DFT results

When NaCl-type BaSe (T/K = 600) is calculated with r2SCAN+rVV10, the lattice thermal conductivity is 4.1 W/(m K), the isotopically pure lattice thermal conductivity is 4.2 W/(m K), the lattice thermal conductivity in 100 nm grains is 3.1 W/(m K), the lattice thermal diffusivity is 3.6 mm²/s, the isochoric heat capacity is 1.14 MJ/(m³ K) and the heat capacity weighted anharmonic linewidth percent of frequency is 2.7.
When MnCu$_{3}$ (space group #221) (T/K = 600) is calculated with r2SCAN meta-GGA (remark: metallic, and in good metals electrons carry most of the heat; by PBEsol, their part is 49 W/(m K) at 300 K; the lattice part leaves out scattering by electrons, so may be too high), the lattice thermal conductivity is 3.0 W/(m K), the isotopically pure lattice thermal conductivity is 3.0 W/(m K), the lattice thermal conductivity in 100 nm grains is 2.8 W/(m K), the lattice thermal diffusivity is 0.92 mm²/s, the isochoric heat capacity is 3.29 MJ/(m³ K) and the heat capacity weighted anharmonic linewidth percent of frequency is 4.4.
We ran r2SCAN meta-GGA on LiLuW$_{2}$O$_{8}$ (space group #13) (T/K = 300) and found that its lattice thermal conductivity (a) is 3.2 W/(m K), its lattice thermal conductivity (b) is 1.8 W/(m K) and its lattice thermal conductivity (c) is 2.4 W/(m K).
When Zn$_{5}$SeS$_{4}$ (space group #119) (T/K = 600) is calculated with r2SCAN meta-GGA, the lattice thermal conductivity (a) is 8.4 W/(m K), the lattice thermal conductivity (b) is 8.4 W/(m K) and the lattice thermal conductivity (c) is 6.6 W/(m K).
We ran r2SCAN+rVV10 on Ba$_{2}$GaSbO (space group #11) (T/K = 300) and found that its lattice thermal conductivity is 2.5 W/(m K), its isotopically pure lattice thermal conductivity is 2.5 W/(m K), its lattice thermal conductivity in 100 nm grains is 1.7 W/(m K), its lattice thermal diffusivity is 1.9 mm²/s, its isochoric heat capacity is 1.31 MJ/(m³ K) and its heat capacity weighted anharmonic linewidth percent of frequency is 1.5.
When BaCoN$_{3}$ (space group #12) (T/K = 300) is calculated with r2SCAN meta-GGA, the lattice thermal conductivity (c) is 1.5 W/(m K).
When ScGa$_{7}$N$_{8}$ (space group #8) (T/K = 300) is calculated with r2SCAN meta-GGA, the lattice thermal conductivity (a) is 86 W/(m K), the lattice thermal conductivity (b) is 92 W/(m K) and the lattice thermal conductivity (c) is 90 W/(m K).
When IrF4 (space group Fdd2) (at 300 K) is calculated with r2SCAN meta-GGA, the lattice thermal conductivity is 4.5 W/(m K), the isotopically pure lattice thermal conductivity is 4.5 W/(m K), the lattice thermal conductivity in 100 nm grains is 3.0 W/(m K), the lattice thermal diffusivity is 1.7 mm²/s, the isochoric heat capacity is 2.61 MJ/(m³ K) and the heat capacity weighted anharmonic linewidth percent of frequency is 2.5.